formula	symmetry	method	result
Ti4PdCo	P2/m	MACE-MPA-0 (machine-learned potential)	volume of the conventional unit cell (Z = 1) 91.84 Å³
211 MAX phase Ti₂AlC	-	optB88-vdW	volume of the conventional unit cell 111.5 Å³; number of atoms in the cell 8